Calculations on Ba₅Pu₂O₁₂ in P1̄ with r2SCAN yield a minimum Pu–O interatomic distance of 1.97 Å and a minimum Ba–O interatomic distance of 2.52 Å.

With r2SCAN, we obtain for YAs₃O₉ in Cc a centre of the most intense infrared absorption band of 849 1/cm, an I_IR of the strongest band of 1005 km/mol, an infrared intensity sum of 8454 km/mol and a maximum polar LO phonon wavenumber of 1022 1/cm.

With HSE06+D3, we obtain for InGa₂TeSe₂ in P3m1 (under an applied pressure of 1.5 GPa) a lattice parameter along the a axis of 3.916 Å, a length of lattice vector c of 24.33 Å, a ρ_calc of 5.546 g cm⁻³, a mean nearest-neighbour (NN) spacing of 2.551 Å, a shortest Se–neighbor distance in the first coordination shell of 2.500 Å and a longest Se bond length in the first coordination shell of 2.606 Å.

Calculations on a (210)-oriented Zn₄TeS₃ surface in P4̄3m with r2SCAN+rVV10 yield a surface energy of 0.85 J m⁻².

Calculations on NiPd₆Ag₂ in Fmmm with r2SCAN yield an average QTAIM atomic volume of Ni of 11.7 Å3, an average QTAIM atomic volume of Pd of 15.6 Å3 and an average QTAIM atomic volume of Ag of 15.0 Å3.

Calculations on BiRuO4 in C2/c with r2SCAN yield a C44 of 111 GPa, a C55 of 74.9 GPa, a C66 of 49.8 GPa, a C15 of -26.0 GPa, a C25 of -7.2 GPa and a C35 of -58.9 GPa.

With HSE06, we obtain for Ca₂Fe₂P₂CN in Imma a magnetization M of 0.41 μB/atom.

Calculations on Ca₂Mn₂Si₂C in I4/mmm with r2SCAN+rVV10 yield an average net Bader charge per Ca atom of 1.31 e, an average net Bader charge per Mn atom of 0.76 e, an average net Bader charge per Si atom of -1.36 e and an average net Bader charge per C atom of -1.44 e.

With r2SCAN, we obtain for La₃Mg in Imm2 a minimum La–Mg interatomic distance of 3.41 Å and a NN La–La separation of 3.51 Å.

With r2SCAN, we obtain for Mg3Rh4Sn in P4/mmm an unscreened intraband plasma energy of 5.63 eV, a lowest bare plasma energy over all polarisations of 5.57 eV, a lowest bulk plasmon energy of 17.11 eV, a −Re(ε)/Im(ε) at a wavelength of 633 nm of 0.20, a solar absorptivity of the opaque material of 40 % and a VLT (10 nm film) of 28 %.

Calculations on a (101̄1)-oriented kappa-phase Hf₉Mo₄Ge surface with r2SCAN yield a surface energy of 2.30 J m⁻².

Calculations on CsRb3Pd2H4 in Amm2 with MACE-MPA-0 (machine-learned potential) yield a ΔE_f of -0.25 eV/atom.